{"compound": "HfAgZn14", "space_group": "Amm2", "method": "r2SCAN meta-GGA", "imaginary dielectric function ε2 (interband only) at 3 eV": 17, "imaginary dielectric function ε2 (interband only) at 5 eV": 3.4}